Simulation summary

formula  symmetry  case  functional  calculated bandgap [eV]
Ni3Al2  Fdd2  (100) surface, 8.4 Å film  HSE  0.0
Sr3Mn2O7  I4/mmm  -  HSE  2.2
monoclinic Ti2NiSi2  No. 12  -  HSE  0.0
CuTi16S32  R3m  -  r²SCAN  0.0